hexagonal PdTe by DFT (r2SCAN) -> volume of the conventional unit cell 87.03 Å³, number of formula units Z 2, volume per atom 21.76 Å³